Computed values

## tetragonal W₅Ta₂Ti (I4/mmm)
DFT-r2SCAN results
bulk modulus: 258 GPa

## monoclinic GeSi₇ (Cm), +0.8% biaxial strain parallel to (010)
DFT-PBEsol results
average volume per atom: 20.7 Å³ per atom

## Li2SeCl6 (R-3)
r2SCAN+rVV10 shifted to the HSE06 gap results
long-wavelength limit of the optical refractive index n_∞: 2.20
high-frequency dielectric constant: 4.83
n(589 nm): 2.34
double refraction at long wavelengths: 0.047
birefringence Δn at 589 nm: 0.056
reciprocal dispersive power: 11

## monoclinic SnSrS₂ (Cm)
r2SCAN + spin-orbit coupling results
remark: The undoped crystal's own electrons and holes change the coefficient by 10 μV/K or more up to 10¹⁸ per cm³ at 900 K, and the second set's often at heavier doping and lower temperature too. Those values hang on the gap, and on giving electrons and holes the same relaxation time. r2SCAN usually makes a gap too narrow. HSE06 gives these bands a gap of 0.82 eV
undoped electrical conductivity over relaxation time at 300 K: 7.2e-06 ×10¹⁸ per Ω m s
undoped electrical conductivity over relaxation time at 600 K: 0.0093 ×10¹⁸ per Ω m s
undoped electrical conductivity over relaxation time at 900 K: 0.13 ×10¹⁸ per Ω m s

## amorphous Zr2Al2O7, Co on Al's site, mean over sites, Fermi level at the valence band's top, against fcc Co and fcc Al
DFT-r2SCAN results
remark: the same calculation in HSE06 failed its lab check; a learned potential made the glass
E_f (q = +1): 4.74 eV
E_f (q = 0): 5.51 eV
E_f (q = -1): 7.50 eV
E_f (q = -2): 11.19 eV

## monoclinic FeMg₂Na₃O₆ (C2/m)
r2SCAN+U results
on-site magnetic moment m_Fe: 2.89 μ_B

## 4H-tin disulfide, under 2 GPa pressure
r2SCAN+rVV10 results
optical absorption threshold at 10 per micron: 2.554 eV
reflectance at 589 nm: 27.63 %
n(589 nm): 3.216
extinction coefficient at 589 nm: 0.040
n(193 nm): 2.466
extinction coefficient at 193 nm: 2.401
experiment: SnS2 (P-3m1) at ambient pressure: refractive index = 2.16 (at 589 nm, least principal value)

## tetragonal Ir₄CoLa₂P₃ (P4̄m2)
r2SCAN + spin-orbit coupling results
spin magnetisation: 0.17 T

## CuNb3O8 (C2/c)
DFT-PBEsol results
electron effective mass m*: 1.31 m0

## monoclinic TiPb₃O₅ (P2₁)
DFT-r2SCAN results
energy above the hull (EAH): 32 meV per atom
crystal binding energy relative to isolated atoms: 4.97 eV/atom
crystal density: 7.66 g/cc
formation energy with SOC: -1.847 eV/atom

## alpha-lithium aluminate, (101̄4)-oriented surface
DFT-r2SCAN results
surface energy σ: 1.12 J/m2

## tetragonal AuCs₅O₂Te (P4/mmm), under uniaxial strain of -1.5% in the [001] direction
DFT-r2SCAN results
remark: doubtful
hole eff. mass (directional harmonic avg.): 1.848 m0

## wurtzite gallium nitride, diffusion of interstitial Pd, q = +2, unpaired electrons: 2
DFT-HSE06 results
remark: If the spin changes on the way, to 0 unpaired electrons, the barrier in r2SCAN could be as low as 0.41 eV; If the spin changes on the way, to 0 unpaired electrons, the barrier in HSE06 could be as low as 0.44 eV; this method missed its lab check
ΔE_m for migration in the (0 0 1) plane: 0.63 eV

## trigonal VZrN₂ (P3m1), -1% biaxial strain parallel to (0001)
DFT-r2SCAN results
average volume per atom: 10.3 Å³ per atom

## monoclinic AlCd₂NaSe₃S (Cm)
DFT (LDA) results
formation energy: -0.82 eV/atom

## orthorhombic CaAlO₄B (Ccc2)
GW (G0W0@r2SCAN) results
computed smallest direct gap: 7.99 eV
quasiparticle weight at the valence band maximum: 0.80
quasi-particle pole strength at the conduction band bottom: 0.88

## monoclinic Ag₃In₂P₃O₁₂ (C2/c), (100)-oriented surface, terminated by O over O and O and, on the other side, terminated by O over O and Ag₃P
DFT-r2SCAN results
averaged surface energy E_surf: 0.60 J/m2
half the trace of the mean surface stress tensor (tensile positive): 1.9 N/m

## monoclinic Li₄GeTcO₆ (C2)
DFT-r2SCAN results
magnetic moment per atom: 0.00 μB/atom

## hexagonal PdNiP (P6̄2m)
optB86b-vdW results
DOS near E_F (about ±0.2 eV): 0.651 states/eV per atom

## orthorhombic Rh₄RuEu₂B₄ (Fmmm)
DFT-r2SCAN results
magnetic moment per atom: 1.19 μB/atom

## rhombohedral aluminum monoselenide (R3m)
r2SCAN+rVV10 results
crystal density: 3.52 g/cc
formation energy with respect to competing phases: 11 meV per atom
crystal binding energy relative to isolated atoms: 4.04 eV/atom

## orthorhombic Al₄Rh₂LaCa (Amm2)
DFT-r2SCAN results
unscreened free-electron (Drude) plasma energy: 3.74 eV
lowest bare plasma energy over all polarisations: 3.21 eV
energy of the lowest-lying plasmon: 14.12 eV
plasmonic quality factor −ε_1/ε_2 at 633 nm: 0.27
solar absorptance α_s (opaque): 41 %
luminous transmittance T_lum for a 10 nm thin film: 36 %

## cubic AuNb₃ (Pm3̄n)
DFT-r2SCAN results
remark: In frozen waves, with the same functional and other k-points, the mode nearest to the one at 233 cm⁻¹ lies at 221, so that frequency is doubtful; In frozen waves, with the same functional and other k-points, the mode nearest to the one at 240 cm⁻¹ lies at 221, so that frequency is doubtful
bulk modulus: 191 GPa

## monoclinic Au₈Ag₂Pd (C2/m)
DFT-r2SCAN results
remark: metallic, and in good metals electrons carry most of the heat
B/G: 5.35
longitudinal sound velocity: 3.32 km s⁻¹
transverse wave speed c_T: 1.28 km s⁻¹
Debye sound velocity v_D: 1.46 km s⁻¹
Debye characteristic temperature: 168 K
theoretical minimum κ_L: 0.49 W/m-K

## monoclinic IrNb₂Te₆ (C2/m)
r2SCAN+rVV10 results
avg. Bader charge (Ir): -0.37 e
avg. Bader charge (Nb): 1.09 e
avg. Bader charge (Te): -0.30 e

## orthorhombic CrMn₂SrF₈ (Cmmm)
r2SCAN + spin-orbit coupling results
μ_orb of Cr (spins ∥ b): -0.036 μ_B

## hexagonal NiCo₃ (P6₃/mmc)
DFT-r2SCAN results
average QTAIM atomic volume of Co: 10.5 Å³
average QTAIM atomic volume of Ni: 10.9 Å³

## tetragonal PtAsO₄ (I4₁md)
DFT-r2SCAN results
wavelength of the dip in reflectivity: 400 nm
reflectance at the dip: 16 %

## Pnma Ca₂Si(001)/R3̄m RbNdO₂(101̄4) interface
r2SCAN+rVV10 with HSE06 band edges results
remark: 4f levels left out
VBO (Ca₂Si − RbNdO₂): 3.21 eV
CBO (Ca₂Si − RbNdO₂): -0.899 eV

## tetragonal AlIn₂As₃ (I4̄m2)
r2SCAN + spin-orbit coupling results
remark: The undoped crystal's own electrons and holes change the coefficient by 10 μV/K or more up to 10¹⁸ per cm³ at 900 K, and the second set's often at heavier doping and lower temperature too. Those values hang on the gap, and on giving electrons and holes the same relaxation time. r2SCAN usually makes a gap too narrow. HSE06 gives these bands a gap of 1.03 eV
S_undoped(600 K): -483 μV K⁻¹
S_undoped(900 K): -315 μV K⁻¹

## tetragonal PtPdCo₂Si₂ (P4mm)
DFT-r2SCAN results
second-order elastic constant C11: 283 GPa
second-order elastic constant C12: 166 GPa
second-order elastic constant C13: 182 GPa
second-order elastic constant C44: 64.6 GPa

## rock-salt manganese mononitride (Fm3̄m)
DFT-r2SCAN results
Mn 3d PDOS at E_F (states/eV/Mn atom): 0.37
N 2p PDOS at E_F (states/eV/N atom): 0.19